DFT results

Compound; Space group; Functional; Phonon contribution to the entropy (T = 50 K) [J/(mol K)]; Phonon contribution to the entropy (T = 100 K) [J/(mol K)]; Phonon contribution to the entropy (T = 200 K) [J/(mol K)]; Phonon contribution to the entropy (T = 298 K) [J/(mol K)]; Phonon contribution to the entropy (T = 600 K) [J/(mol K)]; Phonon contribution to the entropy (T = 1000 K) [J/(mol K)]; lab value
β-K2SO4-type Tl2SeO4; -; r2SCAN meta-GGA; 72.8; 133.7; 211.4; 264.6; 371.7; 457.1; standard entropy 56 cal/(mol K) (298 K)
MoBr3; P63/mcm; r2SCAN+U+rVV10; 29.6; 69.2; 126.4; 163.6; 232.0; 282.4; MoBr3 (phase not stated): standard entropy 175 J/(mol K) (298 K)
MgNiF5; No. 14; r2SCAN+U; 7.7; 33.6; 93.8; 144.9; 253.4; 339.5; -
PtTe2F; No. 12; r2SCAN+rVV10; 20.4; 56.8; 112.4; 149.2; 217.2; 267.6; -
Ba2TaO4; No. 139; r2SCAN meta-GGA; 17.5; 58.1; 130.2; 186.2; 297.5; 384.3; -
NaScCl4; No. 60; r2SCAN+rVV10; 25.8; 73.8; 152.4; 205.8; 306.6; 382.2; -
vacancy-ordered double perovskite Rb2TiBr6; -; r2SCAN+rVV10; 99.0; 207.0; 344.7; 430.2; 585.0; 699.3; -
Cu3PS4; No. 121; r2SCAN meta-GGA; 24.8; 75.2; 164.0; 231.2; 361.6; 461.6; -
Ba2ScIrO6; No. 225; r2SCAN meta-GGA; 16; 60; 152; 227; 383; 507; -
Ag2SiSe3; No. 14; r2SCAN meta-GGA; 53.4; 113.4; 195.6; 249.6; 350.4; 426.0; -
CsErP2O7; No. 14; r2SCAN meta-GGA; 33; 84; 168; 235; 386; 514; -
SrRh2Ge2; I4/mmm; r2SCAN meta-GGA; 15.5; 55.0; 122.0; 167.5; 252.0; 315.0; -
Cu3(OH)2F4; No. 14; r2SCAN meta-GGA; 15; 58; 145; 216; 367; 493; -
BaGa2O3S; Imm2; r2SCAN meta-GGA; 19.6; 58.1; 126.7; 179.2; 287.7; 373.8; -
C7H6CuN4; No. 63; r2SCAN+rVV10; 18; 50; 113; 171; 329; 495; -
Rb2S; No. 62; r2SCAN+rVV10; 30.0; 66.9; 113.4; 142.2; 193.8; 231.9; Rb2S (cubic, Fm-3m): standard entropy 134 J/(mol K) (298 K)
Sc5SiS4; No. 87; r2SCAN meta-GGA; 11; 59; 169; 254; 418; 543; -
Ca2PtGaO6; No. 14; r2SCAN meta-GGA; 8; 41; 123; 194; 346; 468; -
Sr3InRhO6; R-3c; r2SCAN meta-GGA; 15; 65; 168; 252; 425; 560; -
Ca3Ta2O8; Cmce; r2SCAN meta-GGA; 22; 75; 187; 278; 473; 630; -
K2MgZr2Se6; C2/m; r2SCAN+rVV10; 51; 154; 310; 414; 601; 739; -
beta-Ca(BH4)2; No. 84; r2SCAN meta-GGA; 9; 32; 80; 122; 220; 318; -
Sr3Fe3NbSi2O14; P321; r2SCAN+U; 41; 138; 322; 474; 807; 1083; -
Mn2ScInO6; No. 146; r2SCAN+U; 7; 35; 111; 180; 332; 454; -
Ca2BiScO6; No. 14; r2SCAN meta-GGA; 11; 47; 133; 206; 360; 483; -
Ba2SrY2Cu2PtO10; No. 12; r2SCAN meta-GGA; 34; 119; 290; 425; 707; 929; -
CaVO2; R-3m; r2SCAN+U; 1.6; 11.2; 42.4; 71.2; 132.8; 182.0; -
Cs4Mn3Cl10; No. 139; r2SCAN+U+rVV10; 110; 289; 541; 700; 991; 1205; -
Cr2S2IBr; No. 25; r2SCAN+rVV10; 23.4; 63.0; 134.4; 186.0; 285.6; 360.6; -
Hf3SiO8; No. 215; r2SCAN meta-GGA; 12; 47; 127; 202; 372; 516; -
Ba2SrCaSe4; No. 10; r2SCAN+rVV10; 45.6; 133.6; 255.2; 332.0; 468.8; 570.4; -
HoBi2O4Br; No. 123; r2SCAN meta-GGA; 28.8; 80.0; 164.8; 228.8; 356.8; 456.0; -